Simulation summary

With r2SCAN, we obtain for tetragonal IrFe₂Si (space group P4mm, No. 99) a width of hyperbolic range of 0.00 eV and a mean interband ε2 from 800 to 2500 nm of 29.
Calculations on orthorhombic NiVTa (space group Amm2, No. 38) with r2SCAN yield a width of hyperbolic range of 0.00 eV and a mean interband ε2 from 800 to 2500 nm of 63.
Calculations on tetragonal AuAgScY (space group P4mm, No. 99) with r2SCAN yield a width of hyperbolic range of 0.00 eV and a mean interband ε2 from 800 to 2500 nm of 30.
Calculations on hexagonal Pd₂PTe₂ (space group P6₃/mmc, No. 194) with r2SCAN+rVV10 yield a width of hyperbolic range of 0.00 eV and a mean interband ε2 from 800 to 2500 nm of 61.
With r2SCAN, we obtain for orthorhombic Al₃Rh₂Ba (space group Cmcm, No. 63) a width of hyperbolic range of 0.00 eV and a mean interband ε2 from 800 to 2500 nm of 37.
With r2SCAN, we obtain for Co3Ir (space group Pmm2) a width of hyperbolic range of 0.00 eV and a mean interband ε2 from 800 to 2500 nm of 42.
With r2SCAN, we obtain for orthorhombic In₃YSr₂ (space group Cmmm, No. 65) a width of hyperbolic range of 0.00 eV and a mean interband ε2 from 800 to 2500 nm of 25.
With r2SCAN, we obtain for Ti4Pd5Zn (space group P4/mmm) a width of hyperbolic range of 0.00 eV and a mean interband ε2 from 800 to 2500 nm of 39.
With r2SCAN, we obtain for hexagonal VGaS₂ (space group P-6m2, No. 187) a width of hyperbolic range of 0.00 eV and a mean interband ε2 from 800 to 2500 nm of 31.
Calculations on orthorhombic La₃AsS₂ (space group Immm, No. 71) with r2SCAN+rVV10 yield a width of hyperbolic range of 0.00 eV and a mean interband ε2 from 800 to 2500 nm of 1.3.
With r2SCAN, we obtain for orthorhombic Au₃Y₂Si (space group Fmmm, No. 69) a width of hyperbolic range of 0.00 eV and a mean interband ε2 from 800 to 2500 nm of 38.
Calculations on orthorhombic Sn₆Mg₅Ca (space group Immm, No. 71) with r2SCAN yield a width of hyperbolic range of 0.00 eV and a mean interband ε2 from 800 to 2500 nm of 27.
Calculations on Ca2LaAg6 (space group P6/mmm) with r2SCAN yield a width of hyperbolic range of 0.00 eV and a mean interband ε2 from 800 to 2500 nm of 28.
Calculations on In2TeSe (space group I41/amd) with r2SCAN+rVV10 yield a width of hyperbolic range of 0.01 eV and a mean interband ε2 from 800 to 2500 nm of 11.
Calculations on Sc3RuPt2 (space group P4/mmm) with r2SCAN yield a width of hyperbolic range of 0.00 eV and a mean interband ε2 from 800 to 2500 nm of 39.